DFT results

Crystal; Symmetry; Case; Functional; Remark; Result; measured
Zn4P6N12Te; I-43m, No. 217; -; DFT-r2SCAN; -; "averaged Zn self-IFC 151 N/m; averaged P self-IFC 772 N/m; averaged N self-IFC 454 N/m; averaged Te self-IFC 144 N/m"; -
Sc3FeSi3; Pnma; -; DFT-r2SCAN; -; enthalpy of formation -0.75 eV atom⁻¹; -
ordered K0.5Li0.5C; P4/mmm, No. 123; -; a learned potential, on a structure that the potential relaxed and DFT didn't; -; "mean atomic volume of the structure optimised with a machine-learned potential and not with DFT 23.74 Å³ per atom; MLIP formation energy (MLIP-relaxed structure, no DFT relaxation) 0.092 eV atom⁻¹; ML-potential decomposition energy (negative if stable, structure relaxed by the potential and not by DFT) 170 meV atom⁻¹"; -
Na3BP2; P21/c, No. 14; substitutional Ni on the Na site, reduced coordinates (0.26, 0.71, 0.18), position 4e; r²SCAN with HSE06 band edges; -; "number of unpaired spins in charge state +1 2; number of unpaired spins in charge state 0 1; number of unpaired spins in charge state -1 0.00"; -
bilayer with WTeS on top of WS2; -; -; r²SCAN+rVV10 with HSE06 band edges; this method failed a lab check: barrier for holes; valence band offset Ev(WS2) − Ev(WTeS) 0.174 eV; -
Ta5Zn; P-62m; -; PET-OMAD-S (machine-learned potential); without LO-TO splitting; highest Γ-point phonon frequency 186 cm^-1; -
Mg2RhAg2; Cmmm, No. 65; -; DFT-r2SCAN; -; "absorption cross section per unit volume of a small sphere in water from 400 to 700 nm 24 μm²/μm³; absorption cross section per unit volume of a small sphere in water from 700 to 1350 nm 4.0 μm²/μm³"; -
zinc-blende ZnO; -; temperature: 300, grain: 20; DFT-r2SCAN; -; c-axis lattice thermal conductivity at room temperature from the Boltzmann transport equation with r2SCAN 53.01 W m⁻¹ K⁻¹; ZnO (P63mc): thermal conductivity = 54 W/(m K) (single crystal, along c, 300 K)
amorphous SnO2; -; C on O's site, mean over sites; DFT-HSE06; "this method missed its lab check; a learned potential made the glass; only 3 of 6 sites gave a value"; "vertical (Franck–Condon) 0 → +1 transition level above the VBM 1.10 eV; vertical defect level below Ec, charge state 0 to +1 1.18 eV"; -
Nb3CTe3; P21/m, No. 11; -; DFT-HSE06; -; computed band gap with SOC 0.00 eV; -
Ba4Mn3ZrO12; R-3m, No. 166; T = 600 K; r²SCAN+U; -; "median mean free path (MFP) of heat-conducting phonons 13 nm; median phonon group velocity (heat-carrying modes) 2.9 km/s; median lifetime of heat-carrying phonons 5.2 ps"; -
Zr6Ga2C; P21/c, No. 14; -; DFT-r2SCAN; -; "shear elastic modulus 53.4 GPa; elastic modulus 137 GPa; Poisson's ratio 0.29; density 6.50 g/cm3; incompressibility K 106 GPa; A^U 0.25"; -
K2SrPuF8; I-4m2, No. 119; -; DFT-r2SCAN; -; net magnetization 0.33 μ_B/atom; -
SrCa3GeSi3; Pmm2; -; DFT-r2SCAN; metallic, and in good metals electrons carry most of the heat; "K/μ 1.38; P-wave velocity VP 5.80 km/s; vt 3.52 km/s; vm 3.89 km/s; Debye temperature TD 396 K; κ_min 0.84 W m⁻¹ K⁻¹"; -
Sr2IrCuIn4; Amm2; -; DFT-r2SCAN; -; "average partial charge on strontium by Bader partitioning 1.35 e; average partial charge on iridium by Bader partitioning -1.50 e; average partial charge on copper by Bader partitioning -0.71 e; average partial charge on indium by Bader partitioning -0.12 e"; -
Cu2Tl2SiGeSe8; C2, No. 5; -; SevenNet-0+D3(BJ) (machine-learned potential); -; atomic volume 25.6 Å³ per atom; -
Y2ZnTe; R-3m, No. 166; -; r²SCAN+rVV10; -; "average Bader volume of Y 17.7 Å3; average Bader volume of Zn 34.3 Å3; average Bader volume of Te 38.4 Å3"; -
MgAu6Zn5; Immm, No. 71; -; DFT-PBEsol; -; K0 132 GPa; -
ordered HfAs0.5P0.5; P63/mmc, No. 194; -; DFT-r2SCAN; -; Fermi-level density of states g(EF) in the presence of SOC 0.23 per eV per atom; -
Ba2SiTe4; P21/m; -; r²SCAN+rVV10; -; "shear elastic modulus 11.9 GPa; elastic modulus 31.1 GPa; Poisson's ratio 0.30; density 5.20 g/cm3; incompressibility K 25.9 GPa; A^U 2.8"; density = 5.22 g/cm³ (monoclinic)
Cr3CAs; Cmcm, No. 63; -; DFT-r2SCAN; -; "density 6.41 g/cm3; ΔE vs. competing phases 57 meV atom⁻¹; cohesive energy of the solid 4.30 eV atom⁻¹; N(EF) 0.31 per eV per atom"; -
Fr2Pb2Ge2O7; P-3m1; -; DFT-HSE06; -; "computed Eg (direct) 4.52 eV; computed band gap with SOC 4.34 eV; computed minimum vertical band gap in the presence of SOC 4.45 eV"; -
ZrPt2Se4Te2; Cm, No. 8; two-dimensional crystal, 1 ML; r²SCAN+D3(BJ); -; cleavage energy Ecl 0.42 J/m^2; -
ordered Sn0.75Ge0.25Te; P4/mmm, No. 123; -; r²SCAN+rVV10; -; "wavelength at the reflectance minimum 520 nm; reflectivity at the dip wavelength 71 %"; -